| Crystal | Symmetry | System | Method | Remark | Result |
|---|---|---|---|---|---|
| Pb2SeS | R-3m | 1 + 1 superlattice | optB86b-vdW | - | K0 56 GPa |
| Zn5TeSe4(001) surface | I-4m2 | top layer a half-occupied layer of Zn, then Se, Zn, Se, Zn and Te | r2SCAN | - | out-of-plane displacement of outer zinc atoms (positive away from the slab centre) -1.19 Å |
| GaCuPd2 | P4/mmm | - | HSE06 | - | K0 158 GPa |
| Ti2U | Fd-3m | - | SevenNet-0 (machine-learned potential) | - | frequency of the lowest Γ-point optical mode (negative values denote imaginary frequencies) -120.9 cm⁻¹ |
| CoNb2 | I4/mcm | - | PBEsol | - | basal-plane resistivity due to electron-phonon scattering at 300 K 42.25 uOhm cm; c-axis resistivity due to electron-phonon scattering at 300 K 37.90 uOhm cm; e-ph coupling constant 0.467; electronic mean free path ℓ at 300 K 3.406 nm |
| C7H4O2SZn | C2/c | - | r²SCAN+rVV10 | - | shear modulus of elasticity 4.3 GPa; E 11.4 GPa; Poisson ratio (ν) 0.33; crystallographic density Dx 2.07 g/cm³; incompressibility K 10.4 GPa; Ranganathan–Ostoja-Starzewski anisotropy index 5.2 |
| TiZrSnBaO6 | P4mm | - | MACE-MPA-0 (machine-learned potential) | - | mean atomic volume 14.7 Å^3/atom |
| monoclinic Pd5B2 (100) on a trigonal GeO2 (10-10) substrate | - | - | r²SCAN+rVV10 with HSE06 band edges | this method failed a lab check: a barrier's change between two metals on one substrate | n-type Schottky barrier height 2.01 eV; p-type Schottky barrier height 3.42 eV |